Simulation summary

We ran AMSET without the carriers' screening of phonons (r2SCAN's bands fitted to HSE06's, without spin-orbit coupling) on rhombohedral lithium lead bismuth telluride Li3PbBi3Te7 in R3 (temperature: 600, bands: hse06, carriers: electrons, doping: 19) and found that its Fröhlich scattering rate for electrons in the pristine material at 600 K is 127.1 per ps and its Seebeck coefficient calculated with AMSET at 600 K and an electron concentration of 10¹⁹ cm⁻³ is -422 μV/K.